First-principles data

In2Se2S (I41md), F on Se's site, in the growth that favours it most | r2SCAN+rVV10 with HSE06 band edges (remark: further charges may be stable) | defect formation energy with E$_{F}$ halfway between the VBM and CBM: 0.94 eV
Au$_{4}$Zn$_{3}$ (No. 139) | DFT-r2SCAN | ħω_p: 7.56 eV | root mean square (RMS) electron velocity on the Fermi surface: 11.5 ×10⁵ m/s | λ × ρ$_{0}$: 10.3 ×10⁻¹⁶ Ω m² | ħω_p,min: 6.93 eV | ħω_p (max): 7.85 eV | resistivity × MFP along the best axis: 9.66 ×10⁻¹⁶ Ω m²
RbLiSnF$_{6}$ (No. 149) | PET-MAD-S 1.6 (machine-learned potential) | C44: 15.43 GPa | Hill-averaged Poisson ratio: 0.296 | aggregate compressional wave velocity V$_{P}$: 3.615 km s⁻¹ | isotropic aggregate V$_{S}$: 1.946 km s⁻¹ | elastic Debye temperature θ$_{D}$: 252.5 K
Ga$_{2}$AlBN$_{4}$ (No. 160) | r2SCAN+SOC | directional harmonic mean hole mass ⟨1/m$_{h}$*⟩⁻¹: 0.553 m_e
Ni$_{4}$CuAl$_{5}$ (No. 123) | DFT-r2SCAN | shear modulus: 81.1 GPa | E-modulus: 210 GPa | Poisson's coefficient ν: 0.29 | crystal density: 6.02 g/cc | incompressibility K: 168 GPa | universal anisotropy: 1.8
BaZn2(AsO4)2 (P21/c), Si on As's site, site 4e at 0.06 0.09 0.74 | r2SCAN with HSE06 band edges (remark: further charges may be stable) | zero-phonon energy for electron capture at a centre of charge 0: 3.12 eV | Franck–Condon shift for electron capture at charge 0: 1.27 eV | mean phonon energy E$_{ph}$ for capture of an electron by the 0 charge state: 60 meV | lower bound on the Huang–Rhys factor S for electron capture in charge state 0: 21.1 | classical ΔE$_{b}$ for nonradiative electron capture at charge 0: 0.67 eV | PL band maximum ħω_max for radiative capture of a CBM electron in charge state 0: 1.85 eV
CoSbTe (No. 31) | DFT-r2SCAN | Fermi-level DOS including spin-orbit effects: 0.22 per eV per atom
Ag5HgSbO6 (P-31c) | DFT-r2SCAN | size of the O NMR quadrupolar coupling C$_{Q}$: 4.30 MHz | highest zero-field quadrupole resonance frequency of the O nuclei: 1.28 MHz
VW$_{2}$Mo$_{2}$ (No. 12) | DFT-r2SCAN | volume per atom: 15 Å³/atom
Zr$_{2}$PdPtSn$_{2}$ (No. 6) | DFT-r2SCAN | energy spacing of the two uppermost valence bands: 0.00 eV
C12H12Br2CdN2 (C2/c) | r2SCAN+rVV10 | elastic stiffness C46: 1.4 GPa
Y$_{4}$Ni$_{3}$C$_{5}$ (No. 12) | the RPA on formation and cohesion (on r2SCAN's orbitals) | E$_{f}$ (RPA): -0.41 eV/atom | cohesive energy E$_{coh}$ from ACFDT-RPA: 5.86 eV/atom
SrCa3Si2 (Pmc21) | r2SCAN + spin-orbit coupling (remark: The undoped crystal's own electrons and holes change the coefficient by 10 μV/K or more up to 10¹⁸ per cm³ at 600 K and up to 10¹⁹ at 900 K, and the second set's often at heavier doping and lower temperature too. Those values, of which some even have their sign reversed, hang on the gap, and on giving electrons and holes the same relaxation time. r2SCAN usually makes a gap too narrow. HSE06 gives these bands a gap of 0.81 eV) | Seebeck coefficient α at 600 K without doping: -303 uV/K | Seebeck coefficient α at 900 K without doping: -254 uV/K
K3NaCe2S6 (C2/m) | r2SCAN+rVV10 | energy spacing of the two uppermost valence bands: 0.00 eV
monoclinic CuF$_{2}$ | DFT-PBEsol | formation energy: -1.5 eV/atom [observed: formation enthalpy -539 kJ/mol, or -1.86 eV/atom (298 K)]
Zr$_{2}$RhAu (No. 38) | DFT-r2SCAN | elastic stiffness C44: 18.6 GPa | elastic stiffness C55: 74.2 GPa | elastic stiffness C66: 80.5 GPa